DFT results

| compound | symmetry | method | result |
|---|---|---|---|
| tetragonal Ag1 Ta2 | P4/nmm | vdW-DF3-opt2 | unit cell volume (6 atoms) 105.3 Å³ |
| trigonal Ag2 S1 Sn1 Te2 | P3m1 | DFT (PBEsol) | cell volume V 139.7 Å³; number of atoms in the cell 6 |
| AsTeI | P21/m | r²SCAN+D4 | unit cell volume 200.3 Å³; number of atoms in the cell 6 |
| orthorhombic Ga4 Ni4 Y3 | Immm | DFT (r2SCAN) | cell volume (Z = 2) 373.8 Å³ |
| orthorhombic Ni1 O4 Sr2 | Cmce | DFT (r2SCAN) | volume of the unit cell (Z = 4) 353.9 Å³ |
| orthorhombic Ga1 Mg1 Sb1 Se1 | Pmn2$_{1}$ | DFT (PBE) | unit-cell volume (Z = 2) 230.1 Å³ |
| RbInTe2 | I4/mcm | r²SCAN+rVV10 | unit-cell volume 574.6 Å³; number of formula units Z 4 |
| orthorhombic Ca2 O5 S1 Ti2 | Amm2 | SevenNet-0 (machine-learned potential) | unit cell volume (Z = 2) 288.7 Å³; volume per atom 14.43 Å³ |